First-principles data

Task: estimate the r²SCAN result for Mg2ZrIn5 (I4/mmm).
Answer: free-carrier plasma frequency 6.20 eV, √⟨v_F²⟩ 8.59 ×10⁵ m/s, ρλ 11.6 ×10⁻¹⁶ Ω m², minimum plasma frequency 5.81 eV, ωp,max 6.38 eV and electrical resistivity times electron mean free path (ρ·λ) for transport along the best axis 11.0 ×10⁻¹⁶ Ω m²

Q: What does r²SCAN give for LaFe5P3 (P4mm)?
A: The volumetric mass density is 6.64 g/cm^3, the decomposition energy ΔEd (compound minus competing phases) is 119 meV atom⁻¹, the cohesive energy per atom is 4.67 eV per atom and the density of states at the Fermi energy is 0.56 per eV per atom.

Q: What does r²SCAN give for Ca2MgRhO6 (C2/m)?
A: The electron DOS mass mde is 1.6 m₀, the effective conduction band density of states (300 K) is 5.1e+19 per cm³, the gap to the next-higher conduction band in the same spin channel is 0.41 eV, the effective mass (holes) is 3.0 m₀, the hole density-of-states effective mass is 3.1 m₀ and the 300 K effective density of valence-band states NV is 1.4e+20 per cm³.

Task: estimate the r2SCAN with spin–orbit coupling result for C2H3Cl3 (Pnma).
Answer: r2SCAN Eg w/ SOC 4.91 eV

Q: What does r²SCAN give for AgAlSeS (I212121)?
A: The B/G is 3.53, the speed of sound (longitudinal) is 4.39 km/s, the transverse wave speed cT is 1.99 km/s, the average sound velocity is 2.25 km/s, the θD is 236 K and the κ_min is 0.58 W m⁻¹ K⁻¹.

Task: estimate the r²SCAN result for Sc7GeS5 (Cmcm).
Answer: shear modulus of elasticity 55 GPa and Young's modulus of elasticity 139 GPa

Task: estimate the r²SCAN result for Sr3Mn2Cu2As4 (P-3m1).
Answer: Weiss constant θ -1540 K

Q: What does GGA-PBEsol give for Sr2BeAs2 (Cmc21)?
A: The V/N is 25.7 Å³ per atom.

Q: What does r²SCAN give for Pd5Cu4Ge2Sb (P3m1)?
A: The mean density of states in a window of roughly ±0.4 eV centred on EF is 0.321 states/eV per atom.

Q: What does r2SCAN+rVV10 with HSE06 band edges give for P substituting for S in SrAu2S2 (I41/amd) (at the defect's most favorable μ limit)?
A: The defect formation energy at the valence band maximum (q = +2) is 2.99 eV, the defect formation energy at the valence band maximum (q = +1) is 2.65 eV, the defect formation energy at the valence band maximum (q = 0) is 3.15 eV and the defect formation energy at the valence band maximum (q = -1) is 4.12 eV.

Q: What does r2SCAN+rVV10 give for C40H18F10O8 (P-1)?
A: The 2p-projected electron count per F site in the occupied bands is 5.0 and the centroid of the occupied F 2p PDOS (E_VBM = 0) is -7.06 eV.

Q: What does r2SCAN+rVV10 give for NH4I3 (Pnma)?
A: The N–H nearest-neighbor distance is 1.03 angstrom, the H–I nearest-neighbor distance is 2.60 angstrom and the shortest I–I distance is 2.83 angstrom.

Q: What does r2SCAN+D3(BJ)-ATM give for RbCdBiI6 (P312) (pressure: 6 GPa)?
A: The average ε∞ is 5.156, the zero-frequency electronic refractive index (directional average) is 2.271 and the refractive index difference ne − no is -0.090.

Task: estimate the r²SCAN result for Ba4ZnTiTa2O12 (I41/amd).
Answer: electric field gradient Vzz at Ba -3.07 ×10²¹ V/m², asymmetry parameter of the electric field gradient at Ba 0.24, unsigned quadrupole coupling constant (QCC) of Ba 17.5 MHz, highest Ba NQR frequency 8.83 MHz, electric field gradient Vzz at Zn 3.38 ×10²¹ V/m² and asymmetry parameter of the electric field gradient at Zn 0.00

Q: What does r2SCAN+rVV10 shifted to the HSE06 gap give for Rb2NaVSe4 (Fddd)?
A: The refractive index along the a axis at 589 nm is 2.57, the n (E ∥ b, λ = 589 nm) is 2.50 and the refractive index nc at 589 nm is 2.46.

Task: estimate the r2SCAN with spin–orbit coupling result for electrons in the conduction band of dolomite-type SrSn(BO3)2 (R-3).
Answer: Seebeck coefficient (1e+18 cm⁻³ doping, 300 K) -442 uV/K, Seebeck coefficient (1e+19 cm⁻³ doping, 300 K) -249 uV/K, Seebeck coefficient (1e+20 cm⁻³ doping, 300 K) -91 uV/K and Seebeck coefficient (1e+21 cm⁻³ doping, 300 K) -28 uV/K